DFT results

Task: estimate the r²SCAN+D3(BJ) result for Sn3S2SeTe3 in R3, rhombohedral.
Answer: unit-cell volume (hexagonal axes, Z = 3) 761.7 Å³

Task: estimate the DFT (r2SCAN) result for Mg7Ag in Fm-3m.
Answer: unit cell volume 681.9 Å³ and number of formula units Z 4

Q: What does MACE-MPA-0 (machine-learned potential) give for ordered NaRbTe0.5Se0.5 in Imma, orthorhombic?
A: The conventional cell volume is 926.6 Å³ and the number of atoms in the cell is 24.

Q: What does optB86b-vdW give for PbGe3Se4 in Pm, monoclinic?
A: The unit cell volume (Z = 1) is 197.2 Å³.